DFT results

## chalcopyrite ZnSiP2 [I-42d]
G₀W₀@r2SCAN, with spin-orbit coupling where it matters, at 300 K results
DOS mass of electrons m_de from G0W0 quasiparticle bands: 0.46 m_e

## ThHf8Se18 [R-3m], start: r²SCAN, carriers: electrons
G₀W₀@r2SCAN, with spin-orbit coupling where it matters, at 300 K results
DOS mass of electrons m_de from G0W0 quasiparticle bands: 2.25 m_e